{"compound": "Ca2AuAs", "space_group": "Fm-3m", "method": "PBEsol", "calculated band gap [eV]": 0.15}
{"compound": "Cu4SnP10", "space_group": "R3m", "method": "DD-r²SCANH with spin-orbit coupling", "calculated band gap [eV]": 0.92}
{"compound": "tetragonal Sr4PbTeSe4", "space_group": "I4/m, tetragonal", "method": "r2SCAN", "calculated band gap [eV]": 2.15}
{"compound": "orthorhombic YSn2", "space_group": "Cmcm, orthorhombic", "method": "r2SCAN", "calculated band gap [eV]": 0.00}
{"compound": "tetragonal Sr2Au4GaGe3", "space_group": "P-4m2, tetragonal", "method": "r2SCAN", "calculated band gap [eV]": 0.00}
{"compound": "Zr5O2N5", "space_group": "Cm", "method": "HSE06", "calculated band gap [eV]": 0.00}
{"compound": "trigonal Cs3Ag2CaCl9", "space_group": "P-3m1, trigonal", "method": "HSE06", "calculated band gap [eV]": 0.00}
{"compound": "tetragonal SrIrAl4Si2", "space_group": "P4/mmm, tetragonal", "system": "in the CaIrAl4Si2 lattice", "method": "HISS+SOC", "calculated band gap [eV]": 0.00}
{"compound": "trigonal ordered Cd0.75Hg0.25S0.5Te0.5", "space_group": "P3m1, trigonal", "method": "LDA", "calculated band gap [eV]": 0.00}
{"compound": "chalcopyrite CuBSe2", "method": "HSE06", "calculated band gap [eV]": 2.38}
{"compound": "TlGdBeF6", "space_group": "P21/m", "method": "HSE06", "calculated band gap [eV]": 6.74}
{"compound": "Y5RuIr4", "space_group": "P4/mmm", "method": "GAM", "calculated band gap [eV]": 0.00}